Cu2FeSnS4 (Fmm2) / r²SCAN / cell volume V (32 atoms) 632.7 Å³
MgCd₃S₂Se₂ (R3m, no. 160) / PET-MAD-S 1.6 (machine-learned potential) / cell volume V (hexagonal axes) 502.5 Å³ / number of formula units Z 3
wurtzite HgTe / PET-OMAD-S+D3(BJ) (machine-learned potential) / cell volume V 133.3 Å³ / number of formula units Z 2
InSc3O6 (Cm) / GGA-PBEsol / cell volume V (Z = 2) 245.4 Å³
ordered IrPTe₀.₅S₀.₅ (P2₁, no. 4) / r2SCAN0 / cell volume V (12 atoms) 199.7 Å³ / volume per atom 16.64 Å³
KZnAs (P63/mmc) / GGA-PBEsol / cell volume V 155.1 Å³ / number of atoms in the cell 6
HfCo2Si2 (I4/mmm) / GGA-PBE / cell volume V 133.5 Å³ / number of atoms in the cell 10
AgInTe₂ (R3m, no. 160) / WC / cell volume V (hexagonal axes) 408.6 Å³ / number of formula units Z 3